formula & space group & theory & remark & result \\
\hline
Zr3Re2OsSi2B & Amm2 & r²SCAN & - & conventional cell volume (Z = 2) 271.4 Å³ \\
Pt3Ni & P4/mmm & EAM (force field) & - & unit cell volume 55.40 Å³; number of atoms in the cell 4 \\
HfNbO4 & P2_1/m & PBEsol & - & conventional cell volume 130.6 Å³; number of atoms in the cell 12 \\
antiperovskite Cr3GaN & Pm-3m & SCAN & - & unit cell volume (Z = 1) 54.32 Å³ \\
Pb5SnSe6 & P4/mmm & optPBE-vdW & - & unit cell volume (Z = 1) 361.6 Å³ \\
MgFeBr4 & C2/m & r2SCAN+U+rVV10 & - & volume of the conventional unit cell (12 atoms) 312.4 Å³ \\
Pt3Au5 & Cmmm & EAM (force field) & doubtful: it relaxed to a cell whose proportions differ from the given one's by over 8% & cell volume 259.0 Å³; number of atoms in the cell 16 \\
SrAu5 & P6/mmm & r²SCAN & - & volume of the conventional unit cell 128.2 Å³; number of atoms in the cell 6 \\
CoGe & P6_3/mmc & SevenNet-l3i5 (machine-learned potential) & - & cell volume V 56.03 Å³; number of formula units Z 2; volume per atom 14.01 Å³ \\
HfTaB4 & P6/mmm & r²SCAN & - & cell volume V 56.76 Å³; number of formula units Z 1 \\
Pa2CoAl3 & P6_3/mmc & r²SCAN & - & conventional cell volume (Z = 2) 218.9 Å³ \\
Ni4ZnO5 & Immm & SevenNet-0 (machine-learned potential) & - & unit-cell volume 191.7 Å³; number of formula units Z 2 \\
Sc2Ge2S5 & P-3m1 & r2SCAN+rVV10 & - & conventional cell volume (Z = 1) 185.4 Å³ \\
Rb2CsNbS4 & I-42m & PBEsol & - & unit cell volume 640.8 Å³; number of atoms in the cell 16 \\
H2BiSbS4 & Cm & vdW-DF3-opt1 & - & unit-cell volume 356.6 Å³; number of atoms in the cell 16; volume per atom 22.29 Å³ \\
LiBO2 & Pbcm & r²SCAN & - & unit cell volume (16 atoms) 145.9 Å³ \\
Ba2BiMnS5 & Cmc2_1 & r2SCAN+rVV10 & - & conventional cell volume (Z = 4) 952.2 Å³ \\
SnSi5N8 & F-43m & PET-OMAD-S+D3(BJ) (machine-learned potential) & - & unit-cell volume 500.6 Å³; number of formula units Z 4; volume per atom 8.939 Å³ \\
TaRuC2 & P-6 & r²SCAN & - & conventional cell volume (12 atoms) 135.1 Å³; volume per atom 11.26 Å³ \\
In3N & R3m & r²SCAN & - & unit cell volume (hexagonal axes, Z = 6) 514.1 Å³ \\
AlGa2 & Fm-3m & r²SCAN & - & unit cell volume 231.9 Å³; number of atoms in the cell 12; volume per atom 19.33 Å³ \\
KNaNdTaO5 & P4/nmm & HSE06 & - & cell volume V 273.4 Å³; number of atoms in the cell 18 \\
MoGa7 & Fm-3m & PBEsol & - & conventional cell volume 513.0 Å³; number of atoms in the cell 32; volume per atom 16.03 Å³ \\
RbHg2InS4 & I222 & r2SCAN+rVV10 & - & conventional cell volume (Z = 2) 444.8 Å³; volume per atom 27.80 Å³ \\
SrCaMg4Cu4 & P-1 & HSE12s & - & unit cell volume (10 atoms) 230.2 Å³; volume per atom 23.02 Å³ \\
wittichenite BiCu3S3 & - & OFR2 & - & conventional cell volume 517.4 Å³; number of atoms in the cell 28; volume per atom 18.48 Å³ \\
Ag5ZnAs & P4/mmm & PBEsol & doubtful: it relaxed to a cell whose proportions differ from the given one's by over 8% & unit-cell volume (Z = 1) 122.7 Å³ \\
Ga3Al2As2P3 & Cm & LDA & - & unit-cell volume 415.1 Å³; number of formula units Z 2; volume per atom 20.75 Å³ \\
InAl4N2P3 & R3m & r²SCAN & - & cell volume V (hexagonal axes, 30 atoms) 517.5 Å³ \\
defect chalcopyrite HgIn2Se4 & - & r2SCAN+rVV10 & - & unit-cell volume (Z = 2) 400.4 Å³ \\
NpI3 & P6_3/m & AM05+U & - & unit cell volume (8 atoms) 302.3 Å³ \\
CuMn3CrO8 & R3m & r2SCAN+U & - & unit cell volume (hexagonal axes, Z = 3) 417.7 Å³ \\